* SO2 (space group Aea2): r2SCAN+rVV10 heat capacity C_v at 50 K 26.4 J/(mol K), heat capacity C_v at 100 K 41.4 J/(mol K), heat capacity C_v at 200 K 50.4 J/(mol K), heat capacity C_v at 298 K 55.2 J/(mol K), heat capacity C_v at 600 K 65.4 J/(mol K), heat capacity C_v at 1000 K 70.5 J/(mol K)
* post-perovskite MgGeO3 (space group Cmcm): r²SCAN heat capacity C_v at 50 K 8.0 J/(mol K), heat capacity C_v at 100 K 27.0 J/(mol K), heat capacity C_v at 200 K 66.5 J/(mol K), heat capacity C_v at 298 K 89.5 J/(mol K), heat capacity C_v at 600 K 114.0 J/(mol K), heat capacity C_v at 1000 K 120.5 J/(mol K)
* FeAsO4 (space group P-1): r2SCAN+U heat capacity C_v at 50 K 16.8 J/(mol K), heat capacity C_v at 100 K 45.0 J/(mol K), heat capacity C_v at 200 K 84.6 J/(mol K), heat capacity C_v at 298 K 107.4 J/(mol K), heat capacity C_v at 600 K 135.0 J/(mol K), heat capacity C_v at 1000 K 144.0 J/(mol K) [expt.: FeAsO4 (phase not stated): heat capacity 117.05 J/(mol K) (298 K)]
* LiYP4O12 (space group C2/c): r²SCAN heat capacity C_v at 50 K 38 J/(mol K), heat capacity C_v at 100 K 106 J/(mol K), heat capacity C_v at 200 K 212 J/(mol K), heat capacity C_v at 298 K 279 J/(mol K), heat capacity C_v at 600 K 380 J/(mol K), heat capacity C_v at 1000 K 419 J/(mol K)
* Ca2VO3(AsO4) (space group Cm): r²SCAN heat capacity C_v at 50 K 35 J/(mol K), heat capacity C_v at 100 K 92 J/(mol K), heat capacity C_v at 200 K 166 J/(mol K), heat capacity C_v at 298 K 204 J/(mol K), heat capacity C_v at 600 K 249 J/(mol K), heat capacity C_v at 1000 K 264 J/(mol K)
* Na4PbGe2S6 (space group C2): r²SCAN heat capacity C_v at 50 K 99 J/(mol K), heat capacity C_v at 100 K 202 J/(mol K), heat capacity C_v at 200 K 277 J/(mol K), heat capacity C_v at 298 K 300 J/(mol K), heat capacity C_v at 600 K 318 J/(mol K), heat capacity C_v at 1000 K 322 J/(mol K)
* NaGdSe2 (space group R-3m): r2SCAN+rVV10 heat capacity C_v at 50 K 38.0 J/(mol K), heat capacity C_v at 100 K 74.4 J/(mol K), heat capacity C_v at 200 K 92.4 J/(mol K), heat capacity C_v at 298 K 96.4 J/(mol K), heat capacity C_v at 600 K 98.8 J/(mol K), heat capacity C_v at 1000 K 99.6 J/(mol K)
* BaHo2PdO5 (space group P4/mbm): r²SCAN heat capacity C_v at 50 K 43.2 J/(mol K), heat capacity C_v at 100 K 100.8 J/(mol K), heat capacity C_v at 200 K 160.2 J/(mol K), heat capacity C_v at 298 K 187.2 J/(mol K), heat capacity C_v at 600 K 213.3 J/(mol K), heat capacity C_v at 1000 K 220.5 J/(mol K)